Within HSE06+D3, Cd(NO3)(OH)·H2O (space group Pbca) is found to have a unit cell volume of 840.0 Å³ and a number of formula units Z of 8.
Ir2Pt (space group I4/mmm, no. 139) was studied in DFT (PBEsol), where its volume of the unit cell equals 86.41 Å³ and its number of formula units Z equals 2.
TaNi2Al (space group Fm-3m, no. 225) was studied in SevenNet-l3i5 (machine-learned potential), where its unit cell volume (Z = 4) equals 213.6 Å³ and its volume per atom equals 13.35 Å³.
Within r2SCAN meta-GGA, Sc3MoN4 (space group P2/c) is found to have a unit cell volume (Z = 2) of 174.4 Å³ and a volume per atom of 10.90 Å³.
Within LDA+U, Pb2HfTiO6 (space group P4mm, no. 99) is found to have a unit cell volume (10 atoms) of 129.0 Å³.
BaCo2Si (space group Pmmn, no. 59) was studied in r2SCAN meta-GGA, where its conventional cell volume equals 166.7 Å³ and its number of atoms in the cell equals 8.
Within r²SCAN+rVV10, TiTa2Mo (space group Fm-3m, no. 225) is found to have a unit cell volume of 269.9 Å³, a number of atoms in the cell of 16 and a volume per atom of 16.87 Å³.
Within PET-OMAD-S (machine-learned potential), TiNb2Mo2N5 (space group P3m1, no. 156) is found to have a cell volume (10 atoms) of 101.0 Å³.